Simulation summary

According to DFT-r2SCAN, Rb3Pd2Au5 in Cmmm has a conventional cell volume (Z = 2) of 534.2 Å³.
According to DFT-r2SCAN, BaYIn in P4/nmm, No. 129 has a conventional cell volume (6 atoms) of 232.9 Å³.
According to DFT-r2SCAN, Ag2TaSbO6 in Fm-3m, No. 225 has a conventional cell volume of 488.4 Å³ and a number of atoms in the cell of 40.
According to DFT-r2SCAN, Ir7Al in Fm-3m, No. 225 has a conventional cell volume of 451.5 Å³ and a number of formula units Z of 4.
According to r²SCAN+rVV10, LiGdBi in Pnma, No. 62 has a conventional cell volume (12 atoms) of 296.3 Å³ and a volume per atom of 24.69 Å³.
At the r²SCAN+rVV10 level, YCuTe2 in P2_1/m, No. 11 shows a conventional cell volume of 219.4 Å³ and a number of formula units Z of 2.
At the PET-MAD-S 1.6 (machine-learned potential) level, TaSi2CGe2 in P3m1 shows a conventional cell volume of 109.6 Å³ and a number of atoms in the cell of 6.
At the PET-OMat-S (machine-learned potential) level, KCuTeN2 in P-4m2, No. 115 shows a conventional cell volume (5 atoms) of 99.38 Å³.
According to r²SCAN+rVV10, C9H11Br2NO5 in P-1, No. 2 has a conventional cell volume (Z = 2) of 560.0 Å³ and a volume per atom of 10.00 Å³.
According to DFT-r2SCAN, Ba4Mg3Zn in P4/mmm, No. 123 has a conventional cell volume (8 atoms) of 317.5 Å³.
According to PET-OMat-S (machine-learned potential), Mg4GeSiO8 in P3m1, No. 156 has a conventional cell volume of 155.3 Å³, a number of formula units Z of 1 and a volume per atom of 11.09 Å³.
According to r²SCAN+U, Sr3Cu2Tc3O10 in P-1 has a conventional cell volume of 881.3 Å³ and a number of atoms in the cell of 72.